First-principles data

1. Ti$_2$Hf$_2$N in Cmmm: PET-OMAD-S (machine-learned potential) highest phonon frequency at q = 0 for the cell used in the calculation 541.1 cm-1
2. VTaSi$_2$SbP in P4mm: SevenNet-0 (machine-learned potential) (remark: doubtful: it relaxed to a cell whose proportions differ from the given one's by over 8%) highest phonon frequency at q = 0 for the cell used in the calculation 428.0 cm-1
3. ordered Ba$_{0.5}$Sr$_{0.5}$PbO$_2$ in Cmmm: r2SCAN highest phonon frequency at q = 0 for the cell used in the calculation 412.7 cm-1
4. LaPb3 in R-3m: SevenNet-l3i5 (machine-learned potential) highest phonon frequency at q = 0 for the cell used in the calculation 100.6 cm-1
5. SnMnTl$_2$Se$_4$ in I$\bar{4}$2m, in the Tl$_2$MnSnTe$_4$ lattice: PBEsol highest phonon frequency at q = 0 for the cell used in the calculation 230.4 cm-1